First-principles data

Compound  Space group  Functional  Largest shear thickness coupling k2 [%]  Largest clamped film e31f [C/m²]  Largest harvesting figure [GPa]
inverse spinel magnesium indium oxide  P4₁22  r²SCAN  0.0  0.01  0
CaGe₄O₉  C2  r²SCAN  16.8  0.82  5.9
MgHgSe2  I-42d  r²SCAN+rVV10 and r²SCAN  3.4  0.32  0.89
Ru₃Zr₂Sb₂  R3m  r²SCAN  0.3  0.48  0.57
MgCu₂SiTe₃S  Cm  r²SCAN+rVV10 and r²SCAN  0.6  0.15  0.2
fresnoite-type V₃Rb₂O₈  -  r²SCAN+U and HSE06  10.5  0.24  0.91
AsS₂  C2  r²SCAN+rVV10 and r²SCAN  17.3  0.68  3.2
BeZnSe₂  Pmc2₁  r²SCAN  0.0  0.06  0.04
VInMg₂O₆  R3  r²SCAN  25.9  1.95  19.6
Ag₂GeTe₂Se  Cmc2₁  r²SCAN+rVV10 and r²SCAN  0.3  0.12  0.1
Al₇YN₈  Cm  r²SCAN  11.4  1.28  16.6